Crystal & Symmetry & System & Method & Remark & Result \\
\hline
AlGa$_{2}$In$_{2}$Sb$_{5}$ & R3m & - & HSE06 & - & calculated minimum direct energy gap 0.430 eV; direction-averaged hole mass m$_{h}$ (harmonic mean) 0.087 mₑ \\
GaSc$_{3}$Te$_{6}$ & Cmc2$_{1}$ & antisite Te on the Ga sublattice, at the chemical potential limit most favorable to the defect & r²SCAN+rVV10 with HSE06 band edges & further charges may be stable & energy of defect formation with the Fermi level at the gap centre 0.68 eV \\
antimony telluroiodide & C2/m & - & r2SCAN & - & optical dielectric constant calculated with r2SCAN 10.86 \\
HgNa$_{2}$Se$_{4}$Sn & I$\bar{4}$ & wavelength: 470, thickness: 500, diameter: 20, bias: 1.2, gap: HSE06, bands: semilocal & HSE06, with r²SCAN's spin-orbit correction & - & calculated photodiode E$_{g}$ 1.90 eV \\
CuHfS$_{4}$Sc & Imma & S vacancy, atomic position 8i: 0.24, 0.25, 0.01 & r²SCAN with HSE06 band edges & further charges may be stable & E(2+/1+) - E$_{VBM}$ 0.87 eV; E$_{CBM}$ - E(2+/1+) 0.03 eV; E(1+/0) - E$_{VBM}$ 0.89 eV; donor ionization energy (1+/0) 0.01 eV \\
Br$_{2}$NpTe$_{2}$ & C2/m & - & r²SCAN+rVV10 & - & conduction-band effective mass 0.99 mₑ \\
AlLa$_{3}$O$_{5}$ & P4/mmm & - & r2SCAN & - & ΔE$_{f}$ -3.31 eV per atom \\
HoBr3 & C2/m & - & r²SCAN+rVV10 & - & intralayer electron effective mass 0.91 mₑ; density of states effective mass for electrons 1.2 mₑ; effective density of states at the conduction band edge at room temperature 3.5e+19 per cm³; gap to the next-higher conduction band 0.21 eV; effective mass (holes) 1.7 mₑ; in-plane hole mass 4.3 mₑ \\
Ba$_{3}$TiS$_{5}$ (001) (I4/mcm)/CaCl$_{2}$ (010) (Pnnm) & - & - & r²SCAN+rVV10 & - & ideal work of separation (W$_{sep}$) 0.67 J m⁻²; minimum interfacial distance 2.64 Å; interface dipole -2.31 eV \\
Cs$_{2}$Pd$_{3}$Se$_{4}$ & Fmmm & - & HSE06+SOC & - & ratio of a-axis electrical conductivity to relaxation time at 900 K without doping 0.00029 ×10¹⁸ per Ω m s; undoped conductivity σ along lattice vector b divided by scattering time τ at 900 K 0.00027 ×10¹⁸ per Ω m s; undoped conductivity σ along lattice vector c divided by scattering time τ at 900 K 0.00011 ×10¹⁸ per Ω m s \\
CuPt$_{6}$Zn$_{5}$ & Immm & - & r2SCAN & - & Pt-5d N(E$_{F}$) per eV per Pt atom 0.20; Cu-3d N(E$_{F}$) per eV per Cu atom 0.16; Zn-3d N(E$_{F}$) per eV per Zn atom 0.008 \\
SrRuGa6 & P4/mmm & - & r2SCAN & - & N(E$_{F}$) 0.40 per eV per atom \\
3R beta-CuSCN & R3m & interstitial N & HSE06 & - & E(1-/2-) - E$_{VBM}$ 1.80 eV; E$_{CBM}$ - E(1-/2-) 1.62 eV \\
Hg2Mg2S3Te & Cm & - & TM & doubtful & direction-averaged hole mass m$_{h}$ (harmonic mean) 0.252 mₑ \\
Ag$_{2}$LaMg$_{3}$ & P6/mmm & - & r2SCAN & metallic, and in good metals electrons carry most of the heat & ratio of bulk modulus to shear modulus 2.34; longitudinal sound velocity 4.05 km s⁻¹; transverse elastic wave velocity v$_{t}$ 2.12 km s⁻¹; average elastic wave velocity v$_{m}$ 2.37 km s⁻¹; T$_{Debye}$ 247 K; minimum lattice thermal conductivity 0.57 W/m-K \\
Ag$_{3}$S$_{8}$TeY$_{3}$ & R$\bar{3}$m & - & r²SCAN+SOC & - & undoped thermopower at 900 K with ∇T along a -223 uV/K; S$_{c}$ (undoped, 900 K) 156 uV/K \\